Calculated properties

With DFT-r2SCAN, we obtain for YCeLi₂Se₄ in P2/m, No. 10 a volume of the conventional unit cell of 194.7 Å³ and a number of formula units Z of 1.

Calculations on Pb₄HgPt in I422, No. 97 with SevenNet-0 (machine-learned potential) yield a volume of the conventional unit cell (Z = 2) of 326.4 Å³.

With DFT-PBEsol, we obtain for Au₂AgNa₃C₆ in C2/m, No. 12 a volume of the conventional unit cell (24 atoms) of 431.1 Å³.

With HSE06+D3(BJ), we obtain for IO2F in Cc (remark: doubtful: it relaxed to a cell whose proportions differ from the given one's by over 8%) a volume of the conventional unit cell of 249.9 Å³ and a number of atoms in the cell of 16.

With DFT-r2SCAN, we obtain for KScHf2O6 in Amm2 a volume of the conventional unit cell of 272.5 Å³ and a number of atoms in the cell of 20.

With DFT-PBEsol, we obtain for Ti₆Sc₂N in Fm-3m, No. 225 a volume of the conventional unit cell (36 atoms) of 584.8 Å³.

Calculations on Rb2KI3Br6 in C2/m with DFT-PBEsol yield a volume of the conventional unit cell (Z = 2) of 868.2 Å³.

Calculations on WMg₃P₄ in P-1, No. 2 with r2SCAN+rVV10 yield a volume of the conventional unit cell (64 atoms) of 1222 Å³ and a volume per atom of 19.10 Å³.